| formula | space group | system | theory | remark | magnetic moment [μB/atom] |
|---|---|---|---|---|---|
| Mn$_2$SrF$_6$(010) surface | C2/m | 4.1 Å film | HSEsol | not the ground state | 1.11 |